Simulation summary

Crystal & Space group & Functional & Remark & Result \\
\hline
Bi1 Ga1 Ni2 O6 & R3, #146 & hybrid DFT (HSE06) & - & unit cell volume (hexagonal axes) 324.6 Å³; number of atoms in the cell 30 \\
Ga2 P2 Sr1 & P63/mmc, #194 & r²SCAN0 & - & unit cell volume (Z = 2) 221.2 Å³ \\
Ce2 Sc3 Si4 & Pnma, #62 & DFT (r2SCAN) & - & unit cell volume 769.7 Å³; number of atoms in the cell 36; volume per atom 21.38 Å³ \\
Cd1 Ge1 Li2 Se2 Te2 & C2, #5 & DFT (r2SCAN) & - & unit cell volume 450.6 Å³; number of atoms in the cell 16 \\
Ag1 In1 Pt2 & P4/mmm, #123 & MS1 & - & unit cell volume 65.17 Å³; number of formula units Z 1 \\
Fe(OH)3 & Pc & r²SCAN+U+rVV10 & - & unit cell volume (Z = 2) 110.0 Å³; volume per atom 7.860 Å³ \\
RbVBr3 & P63/mmc & MACE-MPA-0 (machine-learned potential) & not the ground state & unit cell volume (10 atoms) 327.9 Å³ \\
Cs1 S2 Tb1 & P63/mmc, #194 & HISS & - & unit cell volume (Z = 2) 233.6 Å³ \\